| crystal | space group | case | theory | result |
|---|---|---|---|---|
| Ag₃Al₅ | Pmmm | - | PET-MAD-S 1.6 (machine-learned potential) | frequency of the lowest Γ-point optical mode (negative values denote imaginary frequencies) 57.47 1/cm |
| SnPbGe₂Te₆ | P312 | +0.5% biaxial strain in the (0001) plane | DFT-LDA | density of electronic states g(E) within roughly 0.2 eV on either side of the Fermi level 0.383 states/eV per atom; strain energy 0.339 meV atom⁻¹; mean biaxial stress (tension positive) 0.323 GPa |